Mg3ZnSe4 (Cm) was studied in HSEsol, where its magnetic moment equals 0.00 μB per formula unit.
Within DFT-PBEsol, LuVCd (Fmm2) is found to have a magnetic moment of 0.00 μB per formula unit.
RePtTe4 (P2/m) was studied in DFT-r2SCAN (remark: another spin order may be lower), where its magnetic moment equals 1.33 μB per formula unit.
Within DFT-r2SCAN, CrLi2O4 (I-42d) is found to have a magnetic moment of 0.00 μB per formula unit.
perovskite VCdO3 was studied in DFT-PBEsol, where its magnetic moment equals 0.90 μB per formula unit.
PtCo2Fe (Pmmm) was studied in AM05 (remark: another spin order may be lower), where its magnetic moment equals 6.11 μB per formula unit.
Fe4Ba2AsP3 (Amm2) was studied in DFT-r2SCAN, where its magnetic moment equals 0.00 μB per formula unit.
Sc3YO6 (Ia-3) was studied in r²SCAN+rVV10, where its magnetic moment equals 0.00 μB per formula unit.
Co17La2 (R-3m) was studied in DFT-r2SCAN, where its magnetic moment equals 28.63 μB per formula unit.
Within MS-PBEl, GaRu2Mn (R-3m) is found to have a magnetic moment of 0.00 μB per formula unit.
Within DFT-r2SCAN, AlFeTm (Amm2) (remark: 4f moments left out) is found to have a magnetic moment of 0.71 μB per formula unit.
Sn2Pt2Gd (P4/nmm) was studied in PBE+U, where its magnetic moment equals 0.00 μB per formula unit.
Within DFT-HSE06, Co12W2NbTa (Fmm2) (remark: another spin order may be lower) is found to have a magnetic moment of 13.52 μB per formula unit.
NiFe2Ru (P4/mmm) was studied in DFT-PBE (remark: another spin order may be lower), where its magnetic moment equals 6.72 μB per formula unit.
Nb3Ca4NaS12 (P2_1/c) was studied in DFT-r2SCAN, where its magnetic moment equals 0.00 μB per formula unit.
Within DFT-PBE, Ni3Rh4Fe7 (Pm) (remark: another spin order may be lower) is found to have a magnetic moment of 21.67 μB per formula unit.
Ba3Cu2S2F4 (I4/mmm) was studied in optB86b-vdW, where its magnetic moment equals 0.00 μB per formula unit.
Within rSCAN, Ga2Co3Fe3C (P4mm) (remark: another spin order may be lower) is found to have a magnetic moment of 10.50 μB per formula unit.
Within r²SCAN+rVV10, CuCsH2S2 (P2_1/c) is found to have a magnetic moment of 0.00 μB per formula unit.
Li4CrMn2P3 (P21/m) was studied in DFT-r2SCAN, where its magnetic moment equals 0.00 μB per formula unit.
LuFe2B2 (I4/mmm) was studied in DFT-r2SCAN, where its magnetic moment equals 3.34 μB per formula unit.
Within r²SCAN+rVV10, CsPmTe2 (R-3m) (remark: 4f moments left out) is found to have a magnetic moment of 0.00 μB per formula unit.
VWFe (P4/nmm) was studied in WC, where its magnetic moment equals 1.58 μB per formula unit.
ZrMnSe3 (Pnma) was studied in r²SCAN+rVV10, where its magnetic moment equals 0.00 μB per formula unit.